DFT results

rhombohedral In2Ni9Zr (R-3m) / r²SCAN+SOC / anisotropy constant K 0.13 MJ/m³ / magneto-crystalline anisotropy energy E_MCA 0.014 meV per magnetic atom / spin magnetisation 0.18 T
cubic HgNa2Te (Fm-3m) / DFT-PBEsol / V/N 26 Å3/atom
tetragonal InScS3 (I41/amd) / DFT-HSE06 / ε_∞ 5.88 / frequency of the lowest Γ-point optical mode 40 1/cm / highest phonon frequency at Γ with the non-analytical term correction 391 1/cm
trigonal Hg5Pb3S8 (P3m1) / DFT-r2SCAN / effective mass of electrons 0.12 m_e
rhombohedral In2Cu9Y (R-3m) / DFT-r2SCAN / ε_2^inter(3 eV) 9.5 / ε_2^inter(5 eV) 6.8
hexagonal Mo3KSe3 (P63/m) / HSE06+SOC / intrinsic carrier density at 300 K 3.8e+19 per cm³ / intrinsic carrier density at 600 K 5.8e+19 per cm³ / intrinsic carrier density at 900 K 8.1e+19 per cm³
cubic WBe3N4 (P-43m) / DFT-r2SCAN / electron Fröhlich coupling constant α 1.77 / electron Fröhlich polaron binding energy E_pol 201.3 meV / Fröhlich α_h 0.98 / large hole polaron binding energy 109.6 meV / large-polaron mass m_pol (holes) 1.157 m_e
monoclinic Ga2InTe3 (C2/m) / DFT-HSE06 / computed energy band gap 1.4 eV